[r2SCAN] triclinic CrO(SeO₄) in #2, 300 K: lattice thermal conductivity (κ_l) along [100] = 4.3 W m⁻¹ K⁻¹, κ_ph ∥ b = 4.4 W m⁻¹ K⁻¹, κ_L,c = 6.4 W m⁻¹ K⁻¹